Computed values

According to HSE06 with spin–orbit coupling, electrons in the conduction band of tetragonal gallium orthoniobate (GaNbO4) (I-4) has a thermopower at 300 K for a doping level of 1e+18 cm⁻³ of -491 uV/K, a thermopower at 300 K for a doping level of 1e+19 cm⁻³ of -301 uV/K, a thermopower at 300 K for a doping level of 1e+20 cm⁻³ of -159 uV/K and a thermopower at 300 K for a doping level of 1e+21 cm⁻³ of -64 uV/K.

According to HSE06 with spin–orbit coupling, hole carriers in clinoenstatite (magnesium metasilicate) (remark: The holes are so heavy that they may hop rather than move in bands, which the calculation assumes) has a thermopower at 300 K for a doping level of 1e+18 cm⁻³ of 703 uV/K, a thermopower at 300 K for a doping level of 1e+19 cm⁻³ of 505 uV/K, a thermopower at 300 K for a doping level of 1e+20 cm⁻³ of 307 uV/K and a thermopower at 300 K for a doping level of 1e+21 cm⁻³ of 122 uV/K.